Compound & Space group & Functional & Remark & Result \\
\hline
CaIn$_{2}$O$_{4}$ (calcium indium oxide) & Pnma, #62 & HSE06 & - & net magnetic moment 0.00 μB per formula unit \\
Eu$_{2}$CuH$_{6}$ & I4/mmm, #139 & r2SCAN & - & magnetic moment 0.00 μB per formula unit \\
CuZnAlCrSe$_{4}$ & C2, #5 & r²SCAN+rVV10 & - & magnetic moment 4.0 μB per formula unit \\
NaFeO$_{3}$ & R$\bar{3}$c, #167 & HSE06 & not the ground state & magnetic moment 0.00 μB per formula unit \\
KNaCoO$_{3}$ & P2$_{1}$, #4 & r²SCAN+rVV10 & - & net moment 0.00 μB/formula unit \\
Y$_{3}$Ni$_{6}$Al$_{2}$ & Im$\bar{3}$m, #229 & r2SCAN & - & total magnetic moment 0.00 μB/formula unit \\
MgHfF$_{6}$ & Fm$\bar{3}$m, #225 & r2SCAN & - & net moment per formula unit 0.00 μB \\
Ba$_{2}$CoHgO$_{4}$ & P2/m, #10 & PBEsol & another spin order may be lower & magnetic moment 3.00 μB/formula unit \\
HfCo$_{4}$Pt & F$\bar{4}$3m, #216 & HSE06 & another spin order may be lower & magnetic moment 6.66 μB per formula unit \\
Ta$_{3}$MnO$_{8}$ & Cm, #8 & PBEsol & not the ground state & total magnetic moment 4.92 μB/formula unit \\
MgZr$_{2}$N$_{3}$ & I4/mmm, #139 & r2SCAN & - & total magnetic moment 0.00 μB/formula unit \\
MoRuIrO$_{6}$ & P3m1, #156 & revTPSS & another spin order may be lower & total spin moment 1.87 μB/formula unit \\
Rh$_{2}$HfSi & Fm$\bar{3}$m, #225 & r2SCAN & - & total magnetic moment per formula unit 0.00 μB \\
Nb$_{3}$Co$_{3}$Pt$_{2}$ & Pmm2, #25 & r2SCAN & another spin order may be lower & net moment per formula unit 5.33 μB \\
CsMnO2 & Fd-3m & r2SCAN & another spin order may be lower & total moment μ$_{tot}$ 4.0 μB per formula unit \\
LiZnP & P63mc & r2SCAN & - & total magnetic moment 0.00 μB/formula unit \\